{"compound": "La2Si2O7", "space_group": "C2/m, #12", "method": "r2SCAN", "electron Fröhlich coupling constant": 2.85, "polaron binding energy E_pol (electron) [meV]": 187, "polaron mass for electrons [m₀]": 1.3, "average energy of the polar longitudinal-optic modes [meV]": 63}
{"compound": "B-type Sc2O3", "space_group": "C2/m", "method": "r2SCAN", "electron Fröhlich coupling constant": 3.70, "polaron binding energy E_pol (electron) [meV]": 305, "α_h": 3.19, "polaronic binding energy of a hole [meV]": 261}
{"compound": "lead scandium sulfide (PbSc2S4)", "space_group": "Pnma, #62", "method": "r2SCAN", "electron Fröhlich coupling constant": 1.96, "polaron binding energy E_pol (electron) [meV]": 57, "polaron mass for electrons [m₀]": 1.1, "average energy of the polar longitudinal-optic modes [meV]": 28}
{"compound": "Cd4ZnTe5", "space_group": "R3m", "method": "r2SCAN+rVV10 and r2SCAN", "electron Fröhlich coupling constant": 0.295, "polaron binding energy E_pol (electron) [meV]": 6.3, "polaron mass for electrons [m₀]": 0.10, "α_h": 0.648, "polaronic binding energy of a hole [meV]": 14, "hole-polaron mass m_pol [m₀]": 0.52}
{"compound": "CuSc5Te8", "space_group": "F-43m", "method": "r2SCAN+rVV10 and r2SCAN", "electron Fröhlich coupling constant": 0.597, "polaron binding energy E_pol (electron) [meV]": 17, "polaron mass for electrons [m₀]": 0.58, "α_h": 0.752, "polaronic binding energy of a hole [meV]": 22, "hole-polaron mass m_pol [m₀]": 1.1}
{"compound": "AlSiO4H phase Egg", "method": "r2SCAN", "electron Fröhlich coupling constant": 1.66, "polaron binding energy E_pol (electron) [meV]": 186, "polaron mass for electrons [m₀]": 0.58, "α_h": 4.33, "polaronic binding energy of a hole [meV]": 510, "average energy of the polar longitudinal-optic modes [meV]": 110}
{"compound": "ordered AgGa0.5Al0.5O2", "space_group": "I-4, #82", "method": "r2SCAN", "electron Fröhlich coupling constant": 1.46, "polaron binding energy E_pol (electron) [meV]": 65, "polaron mass for electrons [m₀]": 0.39, "α_h": 5.67, "average energy of the polar longitudinal-optic modes [meV]": 44}
{"compound": "hexagonal PrO3H3", "method": "r2SCAN", "electron Fröhlich coupling constant": 2.95, "polaron binding energy E_pol (electron) [meV]": 178, "polaron mass for electrons [m₀]": 1.1, "α_h": 4.46, "polaronic binding energy of a hole [meV]": 273, "average energy of the polar longitudinal-optic modes [meV]": 58}
{"compound": "orthorhombic V2O5", "space_group": "Pmmn, #59", "method": "r2SCAN+rVV10 and r2SCAN", "electron Fröhlich coupling constant": 2.79, "polaron binding energy E_pol (electron) [meV]": 254, "α_h": 3.10, "polaronic binding energy of a hole [meV]": 292, "average energy of the polar longitudinal-optic modes [meV]": 88}
{"compound": "rock-salt SrTe", "method": "r2SCAN+rVV10 and r2SCAN", "electron Fröhlich coupling constant": 1.41, "polaron binding energy E_pol (electron) [meV]": 30, "polaron mass for electrons [m₀]": 0.47, "α_h": 1.64, "polaronic binding energy of a hole [meV]": 35, "hole-polaron mass m_pol [m₀]": 0.85}
{"compound": "thorium selenide (ThSe3)", "space_group": "P21/m, #11", "method": "r2SCAN+rVV10 and r2SCAN", "electron Fröhlich coupling constant": 1.16, "polaron binding energy E_pol (electron) [meV]": 27, "polaron mass for electrons [m₀]": 0.61, "average energy of the polar longitudinal-optic modes [meV]": 22}
{"compound": "BiHP4O12", "space_group": "P-1", "method": "r2SCAN", "electron Fröhlich coupling constant": 5.40, "polaron binding energy E_pol (electron) [meV]": 342, "α_h": 14.5, "average energy of the polar longitudinal-optic modes [meV]": 58}
{"compound": "sodium copper telluride (NaCu3Te2)", "space_group": "R-3m, #166", "method": "r2SCAN", "electron Fröhlich coupling constant": 0.561, "polaron binding energy E_pol (electron) [meV]": 8.0, "polaron mass for electrons [m₀]": 0.12, "α_h": 1.75, "polaronic binding energy of a hole [meV]": 26, "hole-polaron mass m_pol [m₀]": 1.9}
{"compound": "barium copper sulfide (BaCu2S2)", "space_group": "I4/mmm, #139", "method": "r2SCAN", "electron Fröhlich coupling constant": 1.03, "polaron binding energy E_pol (electron) [meV]": 28, "polaron mass for electrons [m₀]": 0.37, "average energy of the polar longitudinal-optic modes [meV]": 27}
{"compound": "calcium aluminum oxide (Ca11Al14O32)", "space_group": "C2, #5", "method": "r2SCAN", "electron Fröhlich coupling constant": 2.49, "polaron binding energy E_pol (electron) [meV]": 172, "polaron mass for electrons [m₀]": 0.90, "average energy of the polar longitudinal-optic modes [meV]": 67}
{"compound": "barium gold scandium oxide (Ba2AuScO6)", "space_group": "Fm-3m, #225", "method": "r2SCAN", "electron Fröhlich coupling constant": 1.71, "polaron binding energy E_pol (electron) [meV]": 107, "polaron mass for electrons [m₀]": 0.94, "α_h": 3.94, "polaronic binding energy of a hole [meV]": 255, "hole-polaron mass m_pol [m₀]": 12}
{"compound": "La4O4Se2S", "space_group": "Amm2, #38", "method": "r2SCAN", "electron Fröhlich coupling constant": 1.73, "polaron binding energy E_pol (electron) [meV]": 71, "polaron mass for electrons [m₀]": 0.57, "α_h": 2.64, "polaronic binding energy of a hole [meV]": 104, "hole-polaron mass m_pol [m₀]": 2.4}
{"compound": "AlGaZnTeSe3", "space_group": "P1, #1", "method": "r2SCAN+rVV10 and r2SCAN", "electron Fröhlich coupling constant": 0.412, "polaron binding energy E_pol (electron) [meV]": 13, "polaron mass for electrons [m₀]": 0.22, "α_h": 0.751, "polaronic binding energy of a hole [meV]": 24, "average energy of the polar longitudinal-optic modes [meV]": 31}
{"compound": "calcium magnesium selenide (CaMg5Se6)", "space_group": "C2/m, #12", "method": "r2SCAN", "electron Fröhlich coupling constant": 1.40, "polaron binding energy E_pol (electron) [meV]": 52, "polaron mass for electrons [m₀]": 0.47, "α_h": 2.19, "polaronic binding energy of a hole [meV]": 82}
{"compound": "magnesium gallium aluminum oxide (MgGaAlO4)", "space_group": "P4122, #91", "method": "r2SCAN", "electron Fröhlich coupling constant": 1.49, "polaron binding energy E_pol (electron) [meV]": 137, "polaron mass for electrons [m₀]": 0.47, "α_h": 3.96, "polaronic binding energy of a hole [meV]": 376}
{"compound": "zinc-blende ZnS", "method": "r2SCAN", "electron Fröhlich coupling constant": 0.531, "polaron binding energy E_pol (electron) [meV]": 23, "polaron mass for electrons [m₀]": 0.22, "α_h": 1.04, "polaronic binding energy of a hole [meV]": 45, "hole-polaron mass m_pol [m₀]": 0.98}
{"compound": "Sr2SmNbO6", "space_group": "P21/c", "method": "r2SCAN", "electron Fröhlich coupling constant": 2.74, "polaron binding energy E_pol (electron) [meV]": 197, "average energy of the polar longitudinal-optic modes [meV]": 69}
{"compound": "CsIO3", "space_group": "Pmn21, #31", "method": "r2SCAN", "electron Fröhlich coupling constant": 3.08, "polaron binding energy E_pol (electron) [meV]": 93, "polaron mass for electrons [m₀]": 1.3, "α_h": 3.73, "polaronic binding energy of a hole [meV]": 114, "hole-polaron mass m_pol [m₀]": 2.3}
{"compound": "gamma-P3N5", "method": "r2SCAN", "electron Fröhlich coupling constant": 1.05, "polaron binding energy E_pol (electron) [meV]": 128, "polaron mass for electrons [m₀]": 1.1, "α_h": 1.36, "polaronic binding energy of a hole [meV]": 169, "hole-polaron mass m_pol [m₀]": 1.6}